First-principles data

Calculations on Si3As4 (P63/m) with DFT (PBE) yield a volume of the conventional unit cell of 357.5 Å³, a number of atoms in the cell of 14 and a volume per atom of 25.53 Å³.
Calculations on cubic Co₃Ru₄Al (Im3̄m) with r2SCAN meta-GGA yield a volume of the unit cell (16 atoms) of 207.7 Å³.
With SevenNet-l3i5 (machine-learned potential), we obtain for monoclinic TiV₃Co₃PdSi₄ (Pm) a unit cell volume of 154.4 Å³ and a number of atoms in the cell of 12.
Calculations on trigonal ScInN₂ (P3̄m1) with DFT (PBE) yield a cell volume of 147.3 Å³ and a number of formula units Z of 3.
With PET-OMat-S (machine-learned potential), we obtain for orthorhombic Si₃GeSn₂ (Imm2) a volume of the unit cell of 309.0 Å³ and a number of formula units Z of 2.
Calculations on orthorhombic ruthenium ditelluride with r2SCAN meta-GGA yield a volume of the conventional unit cell (6 atoms) of 138.8 Å³.
Calculations on tetragonal CaCe₂PN₅ (I4/mcm) with r2SCAN meta-GGA yield a unit cell volume of 468.4 Å³ and a number of atoms in the cell of 36.
With HSE06 hybrid DFT, we obtain for trigonal Hg₂Be₄S₃Se₃ (P3m1) a unit-cell volume (12 atoms) of 230.5 Å³.
With SevenNet-0 (machine-learned potential), we obtain for cubic Rb₂VMnF₆ (Fm3̄m) a volume of the conventional unit cell (40 atoms) of 628.7 Å³ and a volume per atom of 15.72 Å³.
Calculations on hexagonal SrGa₂ (strontium digallide) (P6/mmm) with revTPSS yield a cell volume V (3 atoms) of 75.93 Å³.
With HISS, we obtain for Cu3PSe4 (P-43m) a unit-cell volume of 164.8 Å³ and a number of formula units Z of 1.
Calculations on trigonal Ir₂Pb₃ (P3̄m1) with PET-OMAD-S (machine-learned potential) yield a unit cell volume of 110.0 Å³ and a number of atoms in the cell of 5.